intermetallic LiRhNiGa [F-43m]
functional: TM
volume of the conventional unit cell (Z = 4): 190.6 Å³

intermetallic CaLaInSn [Amm2]
functional: HSE06
volume of the conventional unit cell: 254.1 Å³
number of atoms in the cell: 8

ruthenium aluminum boride RuAl2B2 [P4/mbm]
functional: PBEsol
volume of the conventional unit cell (Z = 2): 102.6 Å³

lanthanum indium silicide La2InSi [Amm2]
functional: r²SCAN
volume of the conventional unit cell (8 atoms): 236.4 Å³
volume per atom: 29.55 Å³

Y4As2Se3 [P-6m2]
functional: PET-MAD-S 1.6+D3(BJ) (machine-learned potential)
volume of the conventional unit cell: 248.3 Å³
number of formula units Z: 1
volume per atom: 27.59 Å³

magnesium cadmium cobalt oxide MgCd2CoO4 [P3m1]
functional: MACE-MPA-0 (machine-learned potential)
remark: not the ground state
volume of the conventional unit cell: 115.8 Å³
number of atoms in the cell: 8

potassium iridium selenide KIrSe2 [R-3m]
functional: PBEsol
volume of the conventional unit cell (hexagonal axes, 12 atoms): 269.3 Å³
volume per atom: 22.44 Å³

thallium palladium fluoride Tl2PdF4 [P4/mmm]
functional: r2SCAN+rVV10
volume of the conventional unit cell (Z = 1): 138.8 Å³

C2Hf3Si [P6_3/mmc]
functional: r²SCAN
volume of the conventional unit cell (12 atoms): 174.1 Å³

O12Sc2Sr3Te2 [R-3]
functional: r²SCAN
volume of the conventional unit cell (hexagonal axes): 1518 Å³
number of formula units Z: 6
volume per atom: 13.32 Å³

BInN2 [P-4m2]
functional: SCAN
volume of the conventional unit cell (Z = 1): 39.88 Å³

manganese boride Mn3B4 [Immm]
functional: HSE06
remark: doubtful
volume of the conventional unit cell (14 atoms): 120.6 Å³

delta-Ni2Al3 [P-3m1]
functional: TM
volume of the conventional unit cell (5 atoms): 66.96 Å³

lanthanum copper indium oxide La3Cu2InO9 [P-3c1]
functional: r2SCAN+U
volume of the conventional unit cell (30 atoms): 372.9 Å³

zinc indium aluminum oxide ZnInAlO4 [Cmcm]
functional: HSE06
volume of the conventional unit cell: 322.3 Å³
number of formula units Z: 4
volume per atom: 11.51 Å³

CInNZr [P4/mmm]
functional: PBE
volume of the conventional unit cell (Z = 1): 52.96 Å³

zinc-blende GaSb
functional: LDA
volume of the conventional unit cell (Z = 4): 224.4 Å³
volume per atom: 28.05 Å³

In4PAsSb2 [P-4m2]
functional: SevenNet-l3i5 (machine-learned potential)
volume of the conventional unit cell: 257.5 Å³
number of atoms in the cell: 8

ZrAlPb2 [Pmma]
functional: LDA
volume of the conventional unit cell (8 atoms): 183.5 Å³
volume per atom: 22.94 Å³

intermetallic PdRu6 [R-3m]
functional: PET-OMAD-S (machine-learned potential)
volume of the conventional unit cell (hexagonal axes): 284.2 Å³
number of formula units Z: 3

CdS [P42/mnm]
functional: r²SCAN
volume of the conventional unit cell: 213.3 Å³
number of formula units Z: 4

indium gallium antimonide InGa2Sb3 [P3m1]
functional: PET-MAD-S 1.6+D3(BJ) (machine-learned potential)
volume of the conventional unit cell (12 atoms): 364.8 Å³
volume per atom: 30.40 Å³

barium lead aluminum sulfide BaPbAl4S8 [P422]
functional: r²SCAN
volume of the conventional unit cell (14 atoms): 342.6 Å³

CrF2O6V3 [Amm2]
functional: PBE+U
volume of the conventional unit cell (48 atoms): 529.9 Å³
volume per atom: 11.04 Å³